DFT results

Q: What does LDA give for Zn2Hg2SSe2Te (Pmm2)?
A: The unit cell volume is 201.8 Å³ and the number of atoms in the cell is 8.

Q: What does r2SCAN give for HfTaN₂ (P6̄m2, #187)?
A: The unit cell volume (Z = 1) is 44.12 Å³.

Task: estimate the PBE result for ScZr₄Fe₅In₅ (R3m, #160).
Answer: unit cell volume (hexagonal axes, Z = 3) 922.0 Å³ and volume per atom 20.49 Å³

Task: estimate the PBEsol result for MoWB₄ (R3m, #160).
Answer: unit cell volume (hexagonal axes, 18 atoms) 162.8 Å³